DFT results

* TiVCo4 (space group F-43m): PBEsol volume of the conventional unit cell 272.7 Å³, number of formula units Z 4
* BaAu5 (space group P6/mmm): r2SCAN+rVV10 volume of the unit cell 130.7 Å³, number of formula units Z 1